Crystal  Space group  System  Functional  Remark  Result
LaGaF₆  R3̄m  -  HSE06  -  calculated E_gap 8.7 eV
amorphous B49N27Si18C6 at 2.467 g/cm³  -  -  r2SCAN+rVV10  a learned potential made the glass  Cahill-Pohl lower limit to the thermal conductivity at 300 K 1.7 W m-1 K-1; glass-limit thermal conductivity from Cahill's formula for T ≫ ΘD 2.7 W m-1 K-1; longitudinal sound velocity 10.3 km s⁻¹; transverse elastic wave velocity 6.04 km s⁻¹
Tl₂InPuBr₈  P2/m  -  r2SCAN+rVV10 shifted to the HSE06 gap  -  refractive index n at 39° from [100] (λ = 589 nm) 1.90; index of refraction along b at a wavelength of 589 nm 1.97; RI at 589 nm (39° from the c axis) 2.05
Bi₃FeO₇  P2₁  600 K  r2SCAN+U  -  intragranular κ_lat along the a axis (grain size 100 nm) 1.1 W m-1 K-1; lattice contribution to the thermal conductivity along b within one grain of size 100 nm 1.2 W m-1 K-1; intragrain lattice thermal conductivity along c for a grain size of 100 nm 1.0 W m-1 K-1
delafossite LaCuO2  R-3m  -  r2SCAN+U  -  ρ 5.36 g/cm^3; E_hull (compound itself excluded from the hull) 4 meV/atom
TiNb5  Cmmm  -  PBEsol  -  mean atomic volume 17 Å3/atom
ZrMoSe3Te  P3m1  at 1 GPa  r2SCAN+rVV10  -  density of electronic states g(E) within roughly 0.2 eV on either side of the Fermi level 0.359 states/eV per atom
Sr₃Mg₂Bi₄  C2/m  -  r2SCAN+rVV10  -  plasma energy ħω_p 1.56 eV; √⟨v_F²⟩ 4.33 ×10⁵ m/s; ρ·λ 95.6 ×10⁻¹⁶ Ω m²; minimum plasma frequency 0.78 eV; Drude plasma energy (maximum over directions) 2.04 eV; ρ0λ along the best axis 60.4 ×10⁻¹⁶ Ω m²